Within r²SCAN+U, Ni2HfO5 (#155) is found to have a volume of the unit cell (hexagonal axes, 24 atoms) of 348.5 Å³ and a volume per atom of 14.52 Å³.
Ge3Si3N8 (#174) was studied in PET-OMat-S (machine-learned potential), where its conventional cell volume equals 162.5 Å³ and its number of formula units Z equals 1.